Calculated properties

## H2SO4 (P21/c)
r2SCAN+rVV10 results
E_above_hull: 0.0 meV atom⁻¹
cohesive energy (E_coh): 3.97 eV atom⁻¹
mass per unit volume: 2.37 g cm⁻³

## Ba2ZnO3 (C2/c), V_O center, at (0, 0.0, 0.25) on a 4e lattice site
r2SCAN with HSE06 band edges results
remark: further charges may be stable
unpaired-electron count n_unp at a net charge of +2: 0.00
unpaired-electron count n_unp at a net charge of +1: 1
unpaired-electron count n_unp at a net charge of 0: 0.00

## Ba2LuUO6 (I4/m)
r2SCAN+U results
average Bader charge of Ba: 1.58 e
average Bader charge of Lu: 2.19 e
average Bader charge of U: 2.76 e
average Bader charge of O: -1.35 e

## palmierite-type Ba3(PO4)2
DFT-r2SCAN results
static dielectric constant κ: 13.7

## NaLi2Tl2Br5 (Cm)
DFT-r2SCAN results
mass per unit volume: 4.849 g cm⁻³
⟨d_NN⟩: 2.765 Å
cell length a: 14.94 Å
lattice constant b: 4.247 Å
lattice parameter c: 10.83 Å
lattice angle β of the conventional cell: 122.6 degrees

## CoSn2(110) (I4/mcm) deposited on MoO3(100) (Pnma)
r2SCAN+rVV10 results
remark: this method failed a lab check: work of separation
W_sep: 0.66 J/m2

## VW5Ir6 (Immm)
DFT-r2SCAN results
mean atomic volume: 14.7 Å³ per atom

## InP (I4/m), at 1 GPa
DFT-PBEsol results
cell length a: 10.16 Å
lattice parameter c: 3.224 Å
mass per unit volume: 5.819 g cm⁻³
⟨d_NN⟩: 2.558 Å
experiment: InP (cubic -43m, F-43m) at ambient pressure: density 4787 kg/m³